Calculated properties

- 1L-HfSe$_2$/1L-MoSeS: HSE06 with r2SCAN's spin-orbit shift computed E$_g$(MoSeS) 1.94 eV, computed E$_g$(HfSe$_2$) 1.13 eV